Simulation summary

* Ti3NiAl2C (Fd-3m): r²SCAN total magnetic moment per atom 0.00 μB/atom